Formula	Symmetry	Functional	Result
CaAgIn2	Cmcm	r²SCAN	interband contribution to ε2 at 0.5 eV 50; interband contribution to ε2 at 0.75 eV 43; interband contribution to ε2 at 1 eV 36; interband contribution to ε2 at 1.25 eV 34; interband contribution to ε2 at 1.5 eV 27; interband contribution to ε2 at 2 eV 22
C4CuTi6	Cmcm	r²SCAN	interband contribution to ε2 at 3 eV 16; interband contribution to ε2 at 5 eV 10
Mg3Au2Ge	P4/mmm	r²SCAN	interband contribution to ε2 at 3 eV 4.2; interband contribution to ε2 at 5 eV 3.7
B3CaN6Sr4	Im-3m	r²SCAN	interband contribution to ε2 at 0.5 eV 13; interband contribution to ε2 at 0.75 eV 4.3; interband contribution to ε2 at 1 eV 1.2; interband contribution to ε2 at 1.25 eV 1.4; interband contribution to ε2 at 1.5 eV 0.79; interband contribution to ε2 at 2 eV 0.23
ScPt2Al4	Pnma	r²SCAN	interband contribution to ε2 at 3 eV 12; interband contribution to ε2 at 5 eV 7.3
GeRh3Y4	Pmm2	r²SCAN	interband contribution to ε2 at 3 eV 12; interband contribution to ε2 at 5 eV 6.2
AuCu12Pd3	P4/mmm	r²SCAN	interband contribution to ε2 at 0.5 eV 34; interband contribution to ε2 at 0.75 eV 32; interband contribution to ε2 at 1 eV 33; interband contribution to ε2 at 1.25 eV 24; interband contribution to ε2 at 1.5 eV 20; interband contribution to ε2 at 2 eV 14
Pd3Pt	I4/mmm	r²SCAN	interband contribution to ε2 at 3 eV 11; interband contribution to ε2 at 5 eV 4.4
CaInMgPt	Cmc21	r²SCAN	interband contribution to ε2 at 0.5 eV 67; interband contribution to ε2 at 0.75 eV 47; interband contribution to ε2 at 1 eV 34; interband contribution to ε2 at 1.25 eV 27; interband contribution to ε2 at 1.5 eV 19; interband contribution to ε2 at 2 eV 11
Al4Ir5Zr	P4/mmm	r²SCAN	interband contribution to ε2 at 0.5 eV 36; interband contribution to ε2 at 0.75 eV 15; interband contribution to ε2 at 1 eV 9.6; interband contribution to ε2 at 1.25 eV 9.7; interband contribution to ε2 at 1.5 eV 13; interband contribution to ε2 at 2 eV 18
NiPt3Sc4	Pmmm	r²SCAN	interband contribution to ε2 at 3 eV 5.5; interband contribution to ε2 at 5 eV 17
GeNb14Ta	P4/mmm	r²SCAN	interband contribution to ε2 at 0.5 eV 93; interband contribution to ε2 at 0.75 eV 65; interband contribution to ε2 at 1 eV 52; interband contribution to ε2 at 1.25 eV 35; interband contribution to ε2 at 1.5 eV 28; interband contribution to ε2 at 2 eV 20
La2Au17	R-3m	r²SCAN	interband contribution to ε2 at 0.5 eV 120; interband contribution to ε2 at 0.75 eV 76; interband contribution to ε2 at 1 eV 44; interband contribution to ε2 at 1.25 eV 27; interband contribution to ε2 at 1.5 eV 20; interband contribution to ε2 at 2 eV 11
La5P2Sn2	Cmce	r2SCAN+rVV10	interband contribution to ε2 at 3 eV 12; interband contribution to ε2 at 5 eV 8.1
Ir2Sn3Zr3	P-62m	r²SCAN	interband contribution to ε2 at 0.5 eV 57; interband contribution to ε2 at 0.75 eV 41; interband contribution to ε2 at 1 eV 54; interband contribution to ε2 at 1.25 eV 37; interband contribution to ε2 at 1.5 eV 33; interband contribution to ε2 at 2 eV 21
AgMgSi2Sr	I-4m2	r²SCAN	interband contribution to ε2 at 0.5 eV 5.7; interband contribution to ε2 at 0.75 eV 7.3; interband contribution to ε2 at 1 eV 6.0; interband contribution to ε2 at 1.25 eV 6.8; interband contribution to ε2 at 1.5 eV 11; interband contribution to ε2 at 2 eV 14
CeH2PbRh	P63/mmc	r²SCAN	interband contribution to ε2 at 3 eV 12; interband contribution to ε2 at 5 eV 7.6
MgPt2Sn2	Pmmn	r²SCAN	interband contribution to ε2 at 0.5 eV 39; interband contribution to ε2 at 0.75 eV 30; interband contribution to ε2 at 1 eV 30; interband contribution to ε2 at 1.25 eV 26; interband contribution to ε2 at 1.5 eV 25; interband contribution to ε2 at 2 eV 18
Zr5Ru	C2/m	r²SCAN	interband contribution to ε2 at 3 eV 17; interband contribution to ε2 at 5 eV 10
In3Mg12Zn	P4/mmm	r²SCAN	interband contribution to ε2 at 0.5 eV 108; interband contribution to ε2 at 0.75 eV 35; interband contribution to ε2 at 1 eV 48; interband contribution to ε2 at 1.25 eV 64; interband contribution to ε2 at 1.5 eV 28; interband contribution to ε2 at 2 eV 12
As3Ir4La2Mg	P-4m2	r²SCAN	interband contribution to ε2 at 3 eV 15; interband contribution to ε2 at 5 eV 9.2
AlSnZr6	P4/mmm	r²SCAN	interband contribution to ε2 at 3 eV 15; interband contribution to ε2 at 5 eV 7.0
Au4CaMg2Zn	R-3m	r²SCAN	interband contribution to ε2 at 0.5 eV 64; interband contribution to ε2 at 0.75 eV 48; interband contribution to ε2 at 1 eV 45; interband contribution to ε2 at 1.25 eV 42; interband contribution to ε2 at 1.5 eV 29; interband contribution to ε2 at 2 eV 16
Au2La2Si4YZn2	Immm	r²SCAN	interband contribution to ε2 at 0.5 eV 38; interband contribution to ε2 at 0.75 eV 28; interband contribution to ε2 at 1 eV 21; interband contribution to ε2 at 1.25 eV 17; interband contribution to ε2 at 1.5 eV 18; interband contribution to ε2 at 2 eV 17